Simulation summary

La2Mn2O3Te2 (space group Immm, No. 71) | LAK | total magnetic moment per formula unit: 0.00 μB
Cu2SiSe3 (space group Cc, No. 9) | DFT-r2SCAN | total magnetic moment per formula unit: 0.00 μB
ZrCrB4 (space group Cmmm, No. 65) | DFT-r2SCAN | total magnetic moment per formula unit: 0.00 μB
NiPdTe (space group P4/nmm) | r2SCAN+rVV10 | total magnetic moment per formula unit: 0.00 μB
CuInMoO5 (space group C2) | DFT-r2SCAN | total magnetic moment per formula unit: 0.00 μB
Mn4C5 (space group I4/m, No. 87) | DFT-PBEsol (remark: another spin order may be lower) | total magnetic moment per formula unit: 2.24 μB
Rb2MnI6 (space group Fm-3m, No. 225) | mTASK (remark: other calculations of this phase find no net moment) | total magnetic moment per formula unit: 3.00 μB
AsBr3Cl14 (space group R3, No. 146) | r2SCAN+D4 | total magnetic moment per formula unit: 0.00 μB